DFT results

HSE06 predicts that SrHg2P2 (P-3m1) (remark: doubtful: it includes the strain energy of another functional's geometry) has a formation energy from the elements of -0.43 eV atom⁻¹.